{"formula": "Ti6Si2P", "sg": "#189", "xc": "r2SCAN", "electric field gradient (EFG) Vzz at silicon nuclei [×10²¹ V/m²]": 3.10, "ηQ(Si)": 0.00, "electric field gradient (EFG) Vzz at phosphorus nuclei [×10²¹ V/m²]": -2.40, "ηQ(P)": 0.00}
{"formula": "Ca2FeNbO6", "sg": "#14", "xc": "r2SCAN+U", "electric field gradient (EFG) Vzz at calcium nuclei [×10²¹ V/m²]": -2.17, "ηQ(Ca)": 0.15, "magnitude of CQ(Ca) [MHz]": 2.14, "highest ν_NQR(Ca) [MHz]": 0.457, "electric field gradient (EFG) Vzz at iron nuclei [×10²¹ V/m²]": -0.77, "ηQ(Fe)": 0.40}
{"formula": "Y3BiAs", "sg": "#62", "xc": "r2SCAN+rVV10", "electric field gradient (EFG) Vzz at bismuth nuclei [×10²¹ V/m²]": -20.5, "ηQ(Bi)": 0.40, "magnitude of CQ(Bi) [MHz]": 209, "highest ν_NQR(Bi) [MHz]": 34.4, "electric field gradient (EFG) Vzz at arsenic nuclei [×10²¹ V/m²]": 6.88, "ηQ(As)": 0.16}
{"formula": "Ca5Mg2Ga2", "sg": "#64", "xc": "r2SCAN", "electric field gradient (EFG) Vzz at magnesium nuclei [×10²¹ V/m²]": -0.51, "ηQ(Mg)": 0.44, "magnitude of CQ(Mg) [MHz]": 2.46, "highest ν_NQR(Mg) [MHz]": 0.713, "electric field gradient (EFG) Vzz at gallium nuclei [×10²¹ V/m²]": -7.71, "ηQ(Ga)": 0.21}
{"formula": "Hf6BAs2", "sg": "#189", "xc": "r2SCAN", "electric field gradient (EFG) Vzz at boron nuclei [×10²¹ V/m²]": -1.02, "ηQ(B)": 0.00, "magnitude of CQ(B) [MHz]": 1.00, "highest ν_NQR(B) [MHz]": 0.502, "electric field gradient (EFG) Vzz at arsenic nuclei [×10²¹ V/m²]": -1.75, "ηQ(As)": 0.00}
{"formula": "Sr3SeF3", "sg": "#148", "xc": "r2SCAN", "electric field gradient (EFG) Vzz at strontium nuclei [×10²¹ V/m²]": 2.91, "ηQ(Sr)": 0.58, "magnitude of CQ(Sr) [MHz]": 21.5, "highest ν_NQR(Sr) [MHz]": 3.48, "electric field gradient (EFG) Vzz at selenium nuclei [×10²¹ V/m²]": 2.96, "ηQ(Se)": 0.00}
{"formula": "RhAgIn2", "sg": "#123", "xc": "r2SCAN", "electric field gradient (EFG) Vzz at rhodium nuclei [×10²¹ V/m²]": 1.43, "ηQ(Rh)": 0.00, "electric field gradient (EFG) Vzz at silver nuclei [×10²¹ V/m²]": 1.42, "ηQ(Ag)": 0.00, "electric field gradient (EFG) Vzz at indium nuclei [×10²¹ V/m²]": 1.40, "ηQ(In)": 0.00}
{"formula": "ZrNiRhPt", "sg": "#47", "xc": "r2SCAN", "electric field gradient (EFG) Vzz at zirconium nuclei [×10²¹ V/m²]": 1.69, "ηQ(Zr)": 0.90, "magnitude of CQ(Zr) [MHz]": 7.19, "highest ν_NQR(Zr) [MHz]": 1.93, "electric field gradient (EFG) Vzz at nickel nuclei [×10²¹ V/m²]": -1.15, "ηQ(Ni)": 0.65}
{"formula": "Ra2PtH6", "sg": "#64", "xc": "r2SCAN", "electric field gradient (EFG) Vzz at radium nuclei [×10²¹ V/m²]": 5.01, "ηQ(Ra)": 0.05}
{"formula": "Ac2Ag2In", "sg": "Cmmm", "xc": "r2SCAN", "electric field gradient (EFG) Vzz at actinium nuclei [×10²¹ V/m²]": -11.0, "ηQ(Ac)": 0.28, "electric field gradient (EFG) Vzz at silver nuclei [×10²¹ V/m²]": 11.5, "ηQ(Ag)": 0.12, "electric field gradient (EFG) Vzz at indium nuclei [×10²¹ V/m²]": 11.2, "ηQ(In)": 0.59}
{"formula": "BaAu5Ga2", "sg": "#71", "xc": "r2SCAN", "electric field gradient (EFG) Vzz at barium nuclei [×10²¹ V/m²]": -5.47, "ηQ(Ba)": 0.87, "magnitude of CQ(Ba) [MHz]": 31.2, "highest ν_NQR(Ba) [MHz]": 17.5, "electric field gradient (EFG) Vzz at gallium nuclei [×10²¹ V/m²]": 8.91, "ηQ(Ga)": 0.54}
{"formula": "ordered TlSr0.5Ca0.5F3", "sg": "#14", "xc": "r2SCAN", "electric field gradient (EFG) Vzz at calcium nuclei [×10²¹ V/m²]": -0.79, "ηQ(Ca)": 0.90, "magnitude of CQ(Ca) [MHz]": 0.778, "highest ν_NQR(Ca) [MHz]": 0.152}
{"formula": "NbNiRhIr", "sg": "#47", "xc": "r2SCAN", "electric field gradient (EFG) Vzz at niobium nuclei [×10²¹ V/m²]": 2.20, "ηQ(Nb)": 0.71, "magnitude of CQ(Nb) [MHz]": 17.0, "highest ν_NQR(Nb) [MHz]": 2.71, "electric field gradient (EFG) Vzz at nickel nuclei [×10²¹ V/m²]": -0.48}
{"formula": "Magnus' green salt (Pt(NH3)2Cl2)", "xc": "r2SCAN+rVV10", "electric field gradient (EFG) Vzz at nitrogen nuclei [×10²¹ V/m²]": -2.98, "ηQ(N)": 0.10, "magnitude of CQ(N) [MHz]": 1.47, "highest ν_NQR(N) [MHz]": 1.14, "electric field gradient (EFG) Vzz at chlorine nuclei [×10²¹ V/m²]": 19.9, "ηQ(Cl)": 0.03}
{"formula": "ordered Mg0.5Cd0.5Te", "sg": "#38", "xc": "r2SCAN+rVV10", "electric field gradient (EFG) Vzz at cadmium nuclei [×10²¹ V/m²]": 1.97, "ηQ(Cd)": 0.17}
{"formula": "K2PtP2", "sg": "#63", "xc": "r2SCAN+rVV10", "electric field gradient (EFG) Vzz at phosphorus nuclei [×10²¹ V/m²]": 4.07, "ηQ(P)": 0.48}
{"formula": "GdYO2Te", "sg": "I4mm", "xc": "r2SCAN", "electric field gradient (EFG) Vzz at gadolinium nuclei [×10²¹ V/m²]": 13.6, "ηQ(Gd)": 0.00, "magnitude of CQ(Gd) [MHz]": 417, "highest ν_NQR(Gd) [MHz]": 209, "electric field gradient (EFG) Vzz at yttrium nuclei [×10²¹ V/m²]": 8.28, "ηQ(Y)": 0.00}
{"formula": "Rb3K3Se4S2", "sg": "#189", "xc": "r2SCAN+rVV10", "electric field gradient (EFG) Vzz at rubidium nuclei [×10²¹ V/m²]": 0.55, "ηQ(Rb)": 0.45, "magnitude of CQ(Rb) [MHz]": 1.76, "highest ν_NQR(Rb) [MHz]": 0.912, "electric field gradient (EFG) Vzz at potassium nuclei [×10²¹ V/m²]": 0.111, "ηQ(K)": 0.68}
{"formula": "GdNpO4", "sg": "#123", "xc": "r2SCAN+U", "electric field gradient (EFG) Vzz at gadolinium nuclei [×10²¹ V/m²]": -5.00, "ηQ(Gd)": 0.00, "magnitude of CQ(Gd) [MHz]": 154, "highest ν_NQR(Gd) [MHz]": 76.8, "electric field gradient (EFG) Vzz at oxygen nuclei [×10²¹ V/m²]": 2.32, "ηQ(O)": 0.51}
{"formula": "La2RhPdAs2O2", "sg": "#115", "xc": "r2SCAN", "electric field gradient (EFG) Vzz at arsenic nuclei [×10²¹ V/m²]": 1.61, "ηQ(As)": 0.18, "magnitude of CQ(As) [MHz]": 12.1, "highest ν_NQR(As) [MHz]": 6.07}
{"formula": "Ni5Sb", "sg": "#67", "xc": "r2SCAN", "electric field gradient (EFG) Vzz at antimony nuclei [×10²¹ V/m²]": 3.35, "ηQ(Sb)": 0.31, "magnitude of CQ(Sb) [MHz]": 44.0, "highest ν_NQR(Sb) [MHz]": 12.9}
{"formula": "Ti6CoAs2", "sg": "#189", "xc": "r2SCAN", "electric field gradient (EFG) Vzz at cobalt nuclei [×10²¹ V/m²]": 9.29, "ηQ(Co)": 0.00, "magnitude of CQ(Co) [MHz]": 94.3, "highest ν_NQR(Co) [MHz]": 20.2, "electric field gradient (EFG) Vzz at arsenic nuclei [×10²¹ V/m²]": 0.95, "ηQ(As)": 0.10}
{"formula": "Fr4PdSi2O7", "sg": "#2", "xc": "r2SCAN", "electric field gradient (EFG) Vzz at silicon nuclei [×10²¹ V/m²]": -3.87, "ηQ(Si)": 0.34}
{"formula": "K2Pb4Si8O21", "sg": "#2", "xc": "r2SCAN", "electric field gradient (EFG) Vzz at potassium nuclei [×10²¹ V/m²]": 1.91, "ηQ(K)": 0.46, "magnitude of CQ(K) [MHz]": 2.78, "highest ν_NQR(K) [MHz]": 1.44}